Calculated properties

1. Y-Pt-Ga-Al compound Y2Pt4GaAl3 (P-4m2): DFT-r2SCAN volume of the conventional unit cell 181.8 Å³, number of formula units Z 1
2. lanthanum nickel manganese silicide La2Ni3MnSi4 (P-4m2): PET-OMat-S (machine-learned potential) volume of the conventional unit cell 164.5 Å³, number of formula units Z 1
3. hafnium tantalum oxide HfTaO4 (I4_1md): DFT-HSE06 volume of the conventional unit cell 291.9 Å³, number of atoms in the cell 24
4. Ti-Ru-Fe compound Ti6RuFe (I4/mmm): DFT-PBEsol volume of the conventional unit cell 238.4 Å³, number of atoms in the cell 16
5. C6H10Cl2N2 (C2/c): r2SCAN+rVV10 volume of the conventional unit cell 807.2 Å³, number of formula units Z 4
6. magnesium vanadium sulfide Mg3VS4 (P4/mmm): r2SCAN+rVV10 volume of the conventional unit cell 136.8 Å³, number of formula units Z 1
7. LaLuP2 (P4/mmm): mBEEF volume of the conventional unit cell 98.41 Å³, number of formula units Z 1
8. Pd7Au2Bi (C2/m): r2SCAN+rVV10 volume of the conventional unit cell (Z = 2) 320.6 Å³